First-principles data

InGaTe3 (space group Cc) | PBEsol, with HSE06's band energies | electron transport lifetime τtr 35 fs | absolute value of the Seebeck coefficient S at n = 10¹⁸ cm⁻³ (n-type, same model) 410 μV K⁻¹ | n-type density-of-states effective mass from HSE06 bands 0.65 mₑ | acoustic-phonon contribution to the hole resistivity, to the nearest 5% 5 % | hole momentum relaxation time 32 fs | hole mobility μh along the most favorable axis, calculated with full matrix elements 270 cm²/(V s)